{"formula": "orthorhombic Ru₂Si₃", "case": "neutral vacancy on the ruthenium sublattice, site 4c at 0 0.04 0.25, Ru-rich", "xc": "DFT-r2SCAN", "unrelaxed formation energy [eV]": 4.32, "change of net moment [μB]": 0.0}
{"formula": "K₂AgCl₂F₂", "sg": "Cmce", "xc": "r²SCAN shifted to the HSE06 gap", "calculated onset above band gap [eV]": 0.26, "onset of direct absorption at 10 per μm [eV]": 2.32, "direct absorption at 589 nm [per μm]": 0.26, "efficiency of an ideal solar cell 0.5 μm thick by direct absorption [%]": 17.4}
{"formula": "RhPt₄Cu₄", "sg": "I4/mmm", "xc": "DFT-r2SCAN", "field gradient's asymmetry (Rh)": 0.00, "field gradient Vzz (Cu) [×10²¹ V/m²]": -0.64, "field gradient's asymmetry (Cu)": 0.69, "quadrupole coupling size (Cu) [MHz]": 3.40, "highest NQR line (Cu) [MHz]": 1.83}
{"formula": "CaNiCu", "sg": "Imma", "xc": "DFT-r2SCAN", "plasma energy [eV]": 3.6, "root mean square Fermi speed [×10⁶ m/s]": 0.49, "states of both spins at Fermi level [per eV per atom]": 0.33, "electron phonon coupling lambda": 0.17, "transport electron phonon coupling": 0.17, "phonon energy below which half of the transport coupling lies [meV]": 16}
{"formula": "Zr₂BAs", "sg": "Cmcm", "xc": "DFT-HSE06", "density of states within about 0.2 eV of the Fermi level [states/eV per atom]": 0.280}
{"formula": "KCuZrSe₃", "sg": "Cmcm", "case": "free carriers (electrons)", "xc": "r²SCAN+SOC", "remark": "The undoped crystal's own electrons and holes change the coefficient by 10 μV/K or more up to 10¹⁹ per cm³ at 600 K and up to 10²⁰ at 900 K, and the second set's often at heavier doping and lower temperature too. Those values hang on the gap, and on giving electrons and holes the same relaxation time. r2SCAN usually makes a gap too narrow. HSE06 gives these bands a gap of 0.96 eV", "Seebeck coefficient at 900 K (doping 1e+18 per cm³) [μV/K]": -5, "Seebeck coefficient at 900 K (doping 1e+19 per cm³) [μV/K]": -159, "Seebeck coefficient at 900 K (doping 1e+20 per cm³) [μV/K]": -304, "Seebeck coefficient at 900 K (doping 1e+21 per cm³) [μV/K]": -115}
{"formula": "UCu5", "sg": "F-43m", "xc": "DFT-r2SCAN", "mean Bader charge (U) [e]": 1.39, "mean Bader charge (Cu) [e]": -0.28}
{"formula": "litidionite (KNaCuSi₄O₁₀)", "xc": "DFT-r2SCAN", "gap slope with pressure [meV/GPa]": 8.3, "calculated gap slope with log volume [eV]": -0.30, "calculated least direct gap slope with log volume [eV]": 4.06, "log moment slope with log volume": 0.07, "hydrostatic bulk modulus [GPa]": 36.5}